Computed values

1. hexagonal Ir₂Si₃ [P6₃/mmc]: r2SCAN meta-GGA calculated energy band gap 0.00 eV
2. orthorhombic RbLiThS₃ [Cmcm]: r2SCAN+rVV10 n-type DOS effective mass 1.4 m_0, effective conduction band density of states (300 K) 4.1e+19 cm⁻³, gap to the next-higher conduction band 0.19 eV, effective mass of holes 2.0 m_0, m*_DOS,h 4.6 m_0, effective density of states for holes at room temperature 2.5e+20 cm⁻³
3. In0.125Al0.875N/Al0.875Ga0.125N on GaN(0001): HSE06 with spin–orbit coupling conduction-band edge of Al₀.₈₇₅Ga₀.₁₂₅N above that of In₀.₁₂₅Al₀.₈₇₅N 0.495 eV, calculated energy gap of In₀.₁₂₅Al₀.₈₇₅N 4.338 eV, calculated energy gap of Al₀.₈₇₅Ga₀.₁₂₅N 4.799 eV
4. orthorhombic Fr₂VAs₂ [Ibam]: HSE06 hybrid DFT calculated energy band gap 0.87 eV
5. hexagonal SmAuGe [P6₃mc]: r2SCAN meta-GGA average volume per atom 21.9 Å³ per atom
6. Tl2Hg3F8 [C2/m]: r2SCAN meta-GGA valence-band hole effective mass at an angle of 16° to a 3.5 m_0, hole effective mass at 16° from the normal to the ab plane 4.2 m_0, effective mass of holes in the b direction 5.0 m_0
7. triclinic Mn₂TaSe₄ [P1̄]: r2SCAN meta-GGA spin polarisation P(E_F) 95 %
8. WRu2 [P63/mmc]: r2SCAN meta-GGA ρ 14.91 g/cc, average distance from each atom to its closest neighbor 2.684 Å, unit cell dimension a 2.750 Å, lattice parameter c 13.12 Å, average nearest-neighbor distance at the 12-coordinate W site 2.736 Å
9. TiAl(101) on YAlO3(100) (orthorhombic perovskite structure): r2SCAN+rVV10 (remark: this method failed a lab check: a work of adhesion's change between two substrates) reversible work per unit area to separate the interface into two free surfaces 1.95 J/m2, W_adh (upper limit 2 × metal surface energy) 1.95 J/m2, angle of contact 92.8 °
10. orthorhombic Y₄MgS₂ [Cmcm]: r2SCAN+rVV10 second-order elastic constant C11 113 GPa, second-order elastic constant C12 57.1 GPa, second-order elastic constant C13 34.3 GPa, second-order elastic constant C22 96.5 GPa, second-order elastic constant C23 45.7 GPa, second-order elastic constant C33 114 GPa
11. Sr2BiIrO6 [P21/c]: r2SCAN meta-GGA average volume per atom 14.3 Å³ per atom
12. tetragonal TiFeCo₂Ir₂Al₂ [P4̄m2], 193Ir Mössbauer parameters: r2SCAN meta-GGA Ir isomer shift relative to Ir metal 1.08 mm/s
13. orthorhombic Sc₄AuCSb [Cmcm]: r2SCAN meta-GGA Re(ε) at 633 nm 8.3, imaginary permittivity ε″ at 633 nm 11
14. orthorhombic Au₂PbP₂ [Cmcm]: r2SCAN meta-GGA ⟨q_Bader⟩(Au) -0.30 e, ⟨q_Bader⟩(Pb) 0.50 e, ⟨q_Bader⟩(P) 0.05 e
15. orthorhombic Ti₃O₃N₂ [Cmcm], V_Ti defect, Wyckoff 4c, x = 0, y = 0.2, z = 0.25, at equilibrium with the competing phases the host would decompose into: r2SCAN with HSE06 band edges (remark: further charges may be stable) ΔH_f (E_F = E_VBM + E_g/2) 3.62 eV
16. monoclinic Cu₂Al₂SeS₃ [C2], -1% [010] uniaxial strain: HSE06 hybrid DFT wavenumber of the lowest-lying optical phonon at the Brillouin zone centre (negative if imaginary) 72.95 1/cm
17. tetragonal ordered HfIn₀.₈Al₀.₂ [P4/mmm]: r2SCAN meta-GGA occupation n_3p per Al atom 2.2, centroid of the occupied Al 3p PDOS (E_F = 0) -2.98 eV
18. SrScPO [Pmc21]: r2SCAN meta-GGA occupation n_3d per Sc atom 1.5, Sc 3d-band center vs. VBM (occupied states) -2.74 eV, occupation n_3p per P atom 4.6, P 3p-band center vs. VBM (occupied states) -1.21 eV, occupation n_2p per O atom 5.1, O 2p-band center vs. VBM (occupied states) -3.98 eV
19. amorphous Si–K–B–Li–O (21 at.% Si, 11.5 at.% K, 6.6 at.% B, 2.1 at.% Li and 58.8 at.% O): r2SCAN+rVV10 (remark: a learned potential made the glass; the cells have voids) longitudinal sound velocity v_l 4.20 km/s, transverse sound velocity v_t 2.42 km/s
20. monoclinic Ti₂PdIn [P2₁/m]: r2SCAN meta-GGA second-order elastic constant C11 191 GPa, second-order elastic constant C12 84.3 GPa, second-order elastic constant C13 98.1 GPa, second-order elastic constant C22 243 GPa, second-order elastic constant C23 70.2 GPa, second-order elastic constant C33 199 GPa
21. tetragonal Cs₂NaYBr₆ [I4/m], (001) slab: r2SCAN meta-GGA surface energy σ 0.20 J/m2
22. KLaSiS4 [P21]: r2SCAN+rVV10 potassium electric field gradient (V_zz) 0.81 ×10²¹ V/m², η of the EFG at K 0.49, absolute value of the nuclear quadrupole coupling constant of potassium 1.18 MHz, K NQR frequency ν_NQR (highest line) 0.614 MHz, lanthanum electric field gradient (V_zz) -7.78 ×10²¹ V/m², η of the EFG at La 0.89
23. EuYbInS4 [Pnma]: r2SCAN+rVV10 saturation magnetisation μ_0M_s 0.38 T, spin polarisation P(E_F) 100 %
24. tetragonal YRe₂Ga₂C [P4/mmm]: HSE06 hybrid DFT DOS near E_F (about ±0.2 eV) 0.347 states/eV per atom, G_H 92.38 GPa, Hill-averaged Young's modulus 239.0 GPa, C11 469.7 GPa, C12 84.40 GPa, C13 96.86 GPa